Simulation summary

N12 run on platinum in No. 194 finished: unit-cell volume (4 atoms) = 60.83 Å³